Simulation summary

We ran r²SCAN+U on Tl2HgUI6 [P1] and found that its U–I nearest-neighbor distance is 3.00 angstrom and its Tl–Hg nearest-neighbor distance is 3.30 angstrom.
When GdNa3Cl6 [R-3] is calculated with r²SCAN+rVV10, the density ρ is 2.78 g/cc, the signed distance to the hull of all other phases (positive above) is 29 meV per atom and the crystal binding energy relative to isolated atoms is 3.89 eV/atom.
In the lab, Y2Si2O7 (γ, P21/c) shows a bulk modulus of 112 GPa (ceramic). When beta-Y2Si2O7 [C2/m] is calculated with DFT-PBEsol, the compression modulus is 145 GPa.
When Zr2Pt4Zn3 [C2/m] is calculated with DFT-r2SCAN, the absorption cross section per unit volume of a small sphere in water from 400 to 700 nm is 13 μm²/μm³ and the absorption cross section per unit volume of a small sphere in water from 700 to 1350 nm is 4.4 μm²/μm³.
When Cu2C4N2H3SCl [P-1] is calculated with DFT-HSE06, the high-frequency dielectric constant ε∞ is 4.16, the index of refraction is 2.04, the optical anisotropy Δn is 0.318, the below-bandgap Fresnel reflectance is 0.117 and the αe is 18.7 Å³ per formula unit.
We ran r²SCAN+rVV10 on C10H22Cl4N2Pt [P21/c] and found that its hole effective mass at 3° from the a axis is 43 m_e.
When B5N4As [Imm2] is calculated with GFN1-xTB (tight binding), the transverse elastic wave velocity in the polycrystal is 7.665 km/s and the Debye temperature from elastic constants is 1298 K.
We ran rVV10 on Bi2PbPo4 [R-3m] and found that its compression modulus is 37 GPa.
When a hydrogen interstitial (H_i) in α-quartz GeO2 is calculated with PBE0, the metastable (+/0) CTL above the VBM is 5.56 eV.
We ran DFT-r2SCAN on Ti4GaC2As [P-6m2] and found that its mean atomic volume is 13.5 A^3/atom.
We ran DFT-r2SCAN on kesterite ZnAg2SiSe4 and found that its hull distance is 6 meV per atom, its crystal binding energy relative to isolated atoms is 3.22 eV/atom and its density ρ is 5.38 g/cc.
We ran DFT-r2SCAN on OsSrBa2O6 [I4/m] and found that its average on-site plus induced spin moment μs per Os is 1.89 μB.
When C2H8ClNS [P2_1/c] is calculated with r²SCAN+rVV10, the sulfur 3p occupation number per atom is 4.3, the occupied S 3p band center relative to the valence band maximum is -2.10 eV, the chlorine 3p occupation number per atom is 5.7 and the occupied Cl 3p band center relative to the valence band maximum is -1.10 eV.
We ran DFT-HSE06 on CsRbAgBi [P21/m] and found that its unit-cell parameter a is 6.939 angstrom, its b lattice parameter is 6.822 angstrom, its unit-cell parameter c is 7.546 angstrom, its density ρ is 5.186 g/cc, its average nearest-neighbor distance is 3.336 angstrom and its lattice parameter β (conventional cell) is 106.4 deg.
We ran AMSET without the carriers' screening of phonons (r²SCAN's bands fitted to HSE06's, with spin-orbit coupling) on alpha-GeSe [Pnma] and found that its AMSET-calculated electron mobility μe at 600 K is 54 cm2/V·s, its maximum n-type power factor at 600 K (AMSET) is 43.9 μW/(cm K²), its AMSET-predicted Seebeck coefficient α at 600 K for 10¹⁹ cm⁻³ electron doping is -421 μV K⁻¹, its maximum figure of merit zT under electron doping at 600 K using an assumed lattice thermal conductivity is 1.33, its electron mobility μe at 600 K along the second-highest-mobility axis (AMSET) is 35 cm2/V·s and its inverse electron lifetime due to polar phonons in the impurity-free crystal at 600 K is 79.5 per ps.
When MgLaNS [P4/mmm] is calculated with WC (remark: doubtful: the gap is so narrow that the bands may be inverted), the electron effective mass m* is 0.28 m_e.
We ran DFT-r2SCAN on BaCu2SbAs [P4/nmm] and found that its density of states at the Fermi energy is 0.38 per eV per atom.
When CuAu4Zn2Ge [R-3m] is calculated with DFT-r2SCAN, the modulus of the zinc nuclear quadrupole coupling e²Qq/h is 7.00 MHz, the highest Zn NQR frequency is 2.10 MHz, the main component Vzz of the EFG tensor at Ge is 3.26 ×10²¹ V/m², the asymmetry parameter η of the Ge EFG tensor is 0.00, the modulus of the germanium nuclear quadrupole coupling e²Qq/h is 15.4 MHz and the highest Ge NQR frequency is 2.57 MHz.
When AuRh3Y2 [R-3m] is calculated with DFT-r2SCAN, the real relative permittivity (n² − k²) at 633 nm is -1.9 and the imaginary part of the relative permittivity at 633 nm is 27.
When ReSnS4 [C2/m] is calculated with r²SCAN-L, the density of states within about 0.2 eV of the Fermi energy is 0.393 states/eV per atom, the DOS spin polarization near EF is 43.85 % and the maximum spin magnetic moment on a single atom is 1.992 μB.
We ran r²SCAN+rVV10 on the (001) surface of GeTe [Pnma] (ending in Ge over 2 Te, from the bulk band edges) and found that its E_vac − E_VBM is 4.41 eV.
When AlCu3Pt4 [I4/mmm] is calculated with DFT-r2SCAN, the density of states at the Fermi energy is 0.37 per eV per atom.
We ran DFT-r2SCAN on GaZr4N3 [P63/mmc] and found that its square root of the per-axis mean-square displacement (MSD) of Ga at 0 K is 0.047 angstrom, its square root of the per-axis mean-square displacement (MSD) of Zr at 0 K is 0.032 angstrom and its square root of the per-axis mean-square displacement (MSD) of N at 0 K is 0.051 angstrom.
When Hg2SnSiP4 [Aem2] is calculated with DFT-r2SCAN (remark: doubtful: the gap is so narrow that the bands may be inverted), the mh* (harmonic average over directions) is 0.111 m_e.